Calculations on holes in ZnGaAlTe4 (I-4) with r2SCAN + SOC yield a thermopower S with 1e+18 carriers/cm³ at 600 K of 581 μV K⁻¹, a thermopower S with 1e+19 carriers/cm³ at 600 K of 384 μV K⁻¹, a thermopower S with 1e+20 carriers/cm³ at 600 K of 198 μV K⁻¹ and a thermopower S with 1e+21 carriers/cm³ at 600 K of 73 μV K⁻¹.